r²SCAN + SOC predicts that Sc₃InS₆ (R3) has a r²SCAN energy gap with spin-orbit interaction of 1.77 eV.
DFT (r2SCAN) predicts that TbOsB₂ (Pnma) has an imaginary part of the interband dielectric function at 0.5 eV of 61, an imaginary part of the interband dielectric function at 0.75 eV of 25, an imaginary part of the interband dielectric function at 1 eV of 16, an imaginary part of the interband dielectric function at 1.25 eV of 17, an imaginary part of the interband dielectric function at 1.5 eV of 22 and an imaginary part of the interband dielectric function at 2 eV of 19.
SOGGA11 predicts that Ca2SnSiP4 (I-4) (remark: doubtful: it relaxed to a cell whose proportions differ from the given one's by over 8%) has a volume per atom of 23.5 Å³/atom.
hybrid DFT (HSE06) predicts that C₄H₃Cl₄O₄Rb (P1̄) has a calculated smallest direct band-gap energy Eg,dir of 5.79 eV and a calculated Eg (with SOC) of 5.71 eV.